Calculated properties

At the HSE06 hybrid DFT level, BaAsP2 (space group P-1) shows a unit-cell volume (Z = 2) of 206.2 Å³ and a volume per atom of 25.77 Å³.

According to PET-OMat-S (machine-learned potential), MgAg6 (space group I4/mmm) has a unit-cell volume (Z = 2) of 252.1 Å³.

According to r2SCAN meta-GGA, Ti2Co6B (space group Fm-3m) (remark: doubtful) has a unit-cell volume (36 atoms) of 387.5 Å³.

At the DFT (PBE) level, hcp Al (space group P63/mmc) shows a unit-cell volume of 33.16 Å³ and a number of atoms in the cell of 2.

At the PET-OMat-S (machine-learned potential) level, PdAg3Co2Sn2 (space group Pm) shows a unit-cell volume (8 atoms) of 134.3 Å³.

According to PET-MAD-S 1.6+D3(BJ) (machine-learned potential), BaSnF4 (space group P4/nmm) has a unit-cell volume of 201.5 Å³ and a number of atoms in the cell of 12.

According to PET-OMat-S (machine-learned potential), CsRb2As (space group Fm-3m) has a unit-cell volume of 662.9 Å³ and a number of atoms in the cell of 16.

According to r2SCAN meta-GGA, Nb3GaC (space group Cmcm) has a unit-cell volume (Z = 4) of 297.4 Å³ and a volume per atom of 14.87 Å³.

At the DFT (PBEsol) level, NaBGeO4 (space group I-4) shows a unit-cell volume (Z = 2) of 160.6 Å³.

At the rev-vdW-DF2 level, CaC12 (space group P6/mmm) shows a unit-cell volume of 122.6 Å³ and a number of atoms in the cell of 13.

At the PET-OMat-S (machine-learned potential) level, Mn2NiHgAl4 (space group Pmmm) shows a unit-cell volume of 114.7 Å³, a number of formula units Z of 1 and a volume per atom of 14.33 Å³.

According to r2SCAN+D3(BJ), Te2I (space group C2/m) has a unit-cell volume of 467.8 Å³ and a number of atoms in the cell of 12.

At the r2SCAN meta-GGA level, WAu2Ni2 (space group C2/m) shows a unit-cell volume (Z = 2) of 142.5 Å³.

At the DFT (PBE) level, zinc-blende InSb (space group F-43m) shows a unit-cell volume (Z = 4) of 292.2 Å³.

According to r2SCAN meta-GGA, AgCuIn10S16 (space group P-4m2) has a unit-cell volume of 630.8 Å³ and a number of formula units Z of 1.

According to r2SCAN meta-GGA, FeZn2 (space group Cmcm) has a unit-cell volume (12 atoms) of 156.6 Å³ and a volume per atom of 13.05 Å³.

At the r2SCAN meta-GGA level, Li4Cu3 (space group P6/mmm) shows a unit-cell volume (7 atoms) of 99.19 Å³ and a volume per atom of 14.17 Å³.

According to HSE06 hybrid DFT, MgCd2ZnS4 (space group Pm) has a unit-cell volume of 186.5 Å³ and a number of atoms in the cell of 8.

According to r2SCAN meta-GGA, BiRhO3 (space group Pnma) has a unit-cell volume of 243.4 Å³ and a number of atoms in the cell of 20.

At the HSEsol level, TiBe12 (space group I4/mmm) shows a unit-cell volume of 218.7 Å³ and a number of atoms in the cell of 26.

At the DFT (PBEsol) level, CaCu2As2 (space group P-3m1) shows a unit-cell volume (5 atoms) of 92.99 Å³.

According to DFT (PBE), TaWC2 (space group P-6m2) has a unit-cell volume of 50.67 Å³ and a number of formula units Z of 1.

According to DFT-LDA, Cd2Ge2AsP3 (space group C2) has a unit-cell volume (16 atoms) of 355.4 Å³.

At the r2SCAN+U level, Li2Fe3TeO8 (space group C2/m) shows a unit-cell volume (Z = 2) of 313.3 Å³.